Q: What does r2SCAN meta-GGA give for Ta6MnAl [Pm-3]?
A: The occupation n_5d per Ta atom is 4.1, the tantalum 5d band centre (filled states only, Fermi level at zero) is -2.07 eV, the occupation n_3d per Mn atom is 5.6, the manganese 3d band centre (filled states only, Fermi level at zero) is -2.52 eV, the occupation n_3p per Al atom is 2.4 and the aluminum 3p band centre (filled states only, Fermi level at zero) is -3.05 eV.

Q: What does r²SCAN+rVV10 give for Cs2TlLaO4 [I-4]?
A: The occupation n_5d per La atom is 1.4, the band center ε_5d − E_VBM of occupied La states is -1.63 eV, the occupation n_4f per La atom is 0.2, the band center ε_4f − E_VBM of occupied La states is -1.08 eV, the occupation n_2p per O atom is 4.9 and the band center ε_2p − E_VBM of occupied O states is -1.10 eV.

Q: What does r²SCAN+rVV10 give for CoSn3Te [P21]?
A: The occupation n_3d per Co atom is 8.1, the cobalt 3d band centre (filled states only, Fermi level at zero) is -1.68 eV, the occupation n_5s per Sn atom is 1.6, the tin 5s band centre (filled states only, Fermi level at zero) is -7.07 eV, the occupation n_5p per Sn atom is 2.4 and the tin 5p band centre (filled states only, Fermi level at zero) is -3.31 eV.

Task: estimate the r2SCAN meta-GGA result for Ba3PdIn3Sn2 [P-62m].
Answer: occupation n_5p per In atom 2.2, indium 5p band centre (filled states only, Fermi level at zero) -2.40 eV, occupation n_5s per Sn atom 1.6, tin 5s band centre (filled states only, Fermi level at zero) -6.77 eV, occupation n_5p per Sn atom 3.4 and tin 5p band centre (filled states only, Fermi level at zero) -1.47 eV

Q: What does r2SCAN meta-GGA give for Pr3Si2 [P4/mbm]?
A: The occupation n_5d per Pr atom is 2.2, the praseodymium 5d band centre (filled states only, Fermi level at zero) is -1.46 eV, the occupation n_3p per Si atom is 3.0 and the silicon 3p band centre (filled states only, Fermi level at zero) is -2.05 eV.

Q: What does r2SCAN meta-GGA give for YAgIn2 [I4/mmm]?
A: The occupation n_5p per In atom is 2.1 and the indium 5p band centre (filled states only, Fermi level at zero) is -2.73 eV.

Q: What does r²SCAN+rVV10 give for Cu2AlGeTe4 [I-42m]?
A: The occupation n_5s per Te atom is 1.7, the tellurium 5s band centre (filled states only, Fermi level at zero) is -12.07 eV, the occupation n_5p per Te atom is 4.4 and the tellurium 5p band centre (filled states only, Fermi level at zero) is -3.61 eV.

Q: What does r²SCAN+U give for In3CrO6 [R-3]?
A: The occupation n_5s per In atom is 0.6, the band center ε_5s − E_VBM of occupied In states is -5.26 eV, the occupation n_5p per In atom is 0.7, the band center ε_5p − E_VBM of occupied In states is -3.56 eV, the occupation n_3d per Cr atom is 4.0 and the band center ε_3d − E_VBM of occupied Cr states is -1.65 eV.

Q: What does r²SCAN+U give for Bi2MnF11 [C2/c]?
A: The occupation n_2p per F atom is 5.6 and the fluorine 2p band centre (filled states only, Fermi level at zero) is -2.65 eV.

Task: estimate the r2SCAN meta-GGA result for MnZn2H5 [Imm2].
Answer: occupation n_3d per Mn atom 6.5, band center ε_3d − E_VBM of occupied Mn states -1.79 eV, occupation n_3d per Zn atom 10, band center ε_3d − E_VBM of occupied Zn states -7.34 eV, occupation n_1s per H atom 1.4 and band center ε_1s − E_VBM of occupied H states -5.76 eV

Task: estimate the r²SCAN+rVV10 result for C13H12BrCl2NO5 [P-1].
Answer: occupation n_2p per C atom 2.5, band center ε_2p − E_VBM of occupied C states -5.25 eV, occupation n_1s per H atom 0.7, band center ε_1s − E_VBM of occupied H states -5.33 eV, occupation n_2p per O atom 4.3 and band center ε_2p − E_VBM of occupied O states -4.14 eV

Task: estimate the r2SCAN meta-GGA result for HfPd3Al2 [P-3m1].
Answer: occupation n_5d per Hf atom 2.9, hafnium 5d band centre (filled states only, Fermi level at zero) -3.31 eV, occupation n_4d per Pd atom 9.3, palladium 4d band centre (filled states only, Fermi level at zero) -4.08 eV, occupation n_3p per Al atom 2.3 and aluminum 3p band centre (filled states only, Fermi level at zero) -3.75 eV

Task: estimate the r2SCAN meta-GGA result for AgGa(SeO4)2 [P-3].
Answer: occupation n_4p per Se atom 1.4, band center ε_4p − E_VBM of occupied Se states -5.93 eV, occupation n_2p per O atom 4.8 and band center ε_2p − E_VBM of occupied O states -2.87 eV

Q: What does r2SCAN meta-GGA give for La6FePd2 [P21/c]?
A: The occupation n_5d per La atom is 2.2, the lanthanum 5d band centre (filled states only, Fermi level at zero) is -1.49 eV, the occupation n_4f per La atom is 0.2, the lanthanum 4f band centre (filled states only, Fermi level at zero) is -1.47 eV, the occupation n_3d per Fe atom is 7.0 and the iron 3d band centre (filled states only, Fermi level at zero) is -1.52 eV.

Q: What does r2SCAN meta-GGA give for Sr2Pd6PTe [Pmmn]?
A: The occupation n_5p per Te atom is 4.5 and the tellurium 5p band centre (filled states only, Fermi level at zero) is -4.52 eV.

Q: What does r2SCAN meta-GGA give for La5Sn2Si2 [Cmce]?
A: The occupation n_5d per La atom is 2.0, the lanthanum 5d band centre (filled states only, Fermi level at zero) is -1.80 eV, the occupation n_4f per La atom is 0.1, the lanthanum 4f band centre (filled states only, Fermi level at zero) is -1.19 eV, the occupation n_5s per Sn atom is 1.4 and the tin 5s band centre (filled states only, Fermi level at zero) is -6.84 eV.

Task: estimate the r²SCAN+rVV10 result for SrLa2Te4 [Cmcm].
Answer: occupation n_5d per La atom 1.8, occupation n_4f per La atom 0.2, band center ε_4f − E_VBM of occupied La states -0.99 eV, occupation n_5s per Te atom 1.7, band center ε_5s − E_VBM of occupied Te states -9.93 eV and occupation n_5p per Te atom 4.8

Q: What does r2SCAN meta-GGA give for Ba2Pt4ZnGe3 [P-4m2]?
A: The occupation n_5p per Ba atom is 6.0, the barium 5p band centre (filled states only, Fermi level at zero) is -13.19 eV, the occupation n_5d per Pt atom is 9.1, the platinum 5d band centre (filled states only, Fermi level at zero) is -3.38 eV, the occupation n_3d per Zn atom is 10 and the zinc 3d band centre (filled states only, Fermi level at zero) is -7.37 eV.

Task: estimate the r2SCAN meta-GGA result for TaPt3 [Pmmn].
Answer: occupation n_5d per Ta atom 3.8, tantalum 5d band centre (filled states only, Fermi level at zero) -3.66 eV, occupation n_5d per Pt atom 8.9 and platinum 5d band centre (filled states only, Fermi level at zero) -3.89 eV

Q: What does r²SCAN+rVV10 give for C14H14Cl2CuN2 [P-1]?
A: The occupation n_2p per N atom is 3.5, the band center ε_2p − E_VBM of occupied N states is -5.18 eV, the occupation n_1s per H atom is 0.7, the band center ε_1s − E_VBM of occupied H states is -5.43 eV, the occupation n_3d per Cu atom is 9.3 and the band center ε_3d − E_VBM of occupied Cu states is -2.26 eV.

Task: estimate the r2SCAN meta-GGA result for YRhBi [P-62m].
Answer: occupation n_6p per Bi atom 3.4 and bismuth 6p band centre (filled states only, Fermi level at zero) -3.55 eV

Q: What does r2SCAN meta-GGA give for Mg3Pd2Sn2 [C2/m]?
A: The occupation n_4d per Pd atom is 9.5, the palladium 4d band centre (filled states only, Fermi level at zero) is -3.84 eV, the occupation n_5s per Sn atom is 1.6, the tin 5s band centre (filled states only, Fermi level at zero) is -7.95 eV, the occupation n_5p per Sn atom is 3.5 and the tin 5p band centre (filled states only, Fermi level at zero) is -3.31 eV.

Task: estimate the r2SCAN meta-GGA result for K3GdGe3O8(OH)2 [Pnma].
Answer: occupation n_1s per H atom 0.3 and band center ε_1s − E_VBM of occupied H states -5.79 eV

Task: estimate the r2SCAN meta-GGA result for Na2LiZnCl5 [Cmc21].
Answer: occupation n_3d per Zn atom 10, band center ε_3d − E_VBM of occupied Zn states -5.18 eV, occupation n_3p per Cl atom 5.7 and band center ε_3p − E_VBM of occupied Cl states -1.27 eV